When LuScO3 [P63/mmc] is calculated with r²SCAN, the 5d orbital population per Lu atom (occupied states) is 1.2, the centroid of the occupied Lu 5d PDOS (E_VBM = 0) is -2.66 eV, the 4f orbital population per Lu atom (occupied states) is 14, the centroid of the occupied Lu 4f PDOS (E_VBM = 0) is -1.82 eV, the 3d orbital population per Sc atom (occupied states) is 1.2 and the centroid of the occupied Sc 3d PDOS (E_VBM = 0) is -2.96 eV.

We ran r2SCAN+U on NiLi₂P₄O₁₂ [Cc] and found that its volume is 13 Å³ per atom.

We ran r2SCAN shifted to the HSE06 gap on the Cs-K-Cd-Sn compound CsK₃Cd₂Sn₂ [Pm] and found that its computed E_onset − E_g is 0.33 eV, its threshold energy for direct absorption of 10 per micrometer is 1.58 eV, its coefficient of direct absorption for 589 nm light is 45 per μm and its theoretical maximum power conversion efficiency of a 0.5 μm thick solar cell from direct absorption is 9.2 %.

We ran r²SCAN on TlSc3(BO3)4 [R32] (at 600 K) and found that its frequency at 50% cumulative lattice thermal conductivity is 95 cm-1 and its frequency at 90% cumulative lattice thermal conductivity is 330 cm-1.

We ran PBEsol on the Y-Ga compound YGa₂ [P6/mmm] and found that its net spin moment is 0.0 μB per atom.

We ran r2SCAN+rVV10 on amorphous Sb₃₆Se₃₃Ge₃₁ (remark: a learned potential made the glass; this method failed its lab check; its conductivities tend to be low) and found that its k_AF (T = 600 K) is 0.175 W/m·K.

When the V-Au compound VAu₄ [I4/mmm] (under biaxial strain of +3% in the (001) plane) is calculated with r2SCAN-L, the electronic DOS in a window of about ±0.2 eV centered on the Fermi energy is 0.689 states/eV per atom, the strain energy E_s is 9.450 meV per atom and the ⟨σ_∥⟩ (tension positive) is 2.739 GPa.

We ran r2SCAN+rVV10 on K4BeAs2 [R-3m] (at 300 K) and found that its a-axis phonon thermal conductivity κ_ph is 1.5 W/m·K, its lattice thermal conductivity along the b axis is 1.5 W/m·K and its lattice thermal conductivity along the c axis is 1.2 W/m·K.

We ran r²SCAN on Ti₂WFe₅B₂ (titanium tungsten iron boride) [P4/mbm] and found that its net spin moment is 0.0 μB per atom.

When V₂P₃O₁₂ [P2₁/c] is calculated with HSE06, the magnitude of the largest V magnetic moment within atomic spheres is 0.79 Bohr magnetons.

We ran r2SCAN+rVV10 on NiC2N2S2 [C2/m] and found that its enthalpy of formation is 0.0 eV/atom. Experimentally, NiC2N2S2 (C2/m) has a formation enthalpy of 22.8 kcal/mol (298 K).

We ran r²SCAN on CaGd2ThS6 [Pmn21] (remark: the magnetic order is undecided) and found that its max. atomic moment is 6.98 Bohr magnetons, its magnetization is 0.00 T and its energy change from FM to the most stable non-FM ordering is -2 meV per magnetic atom.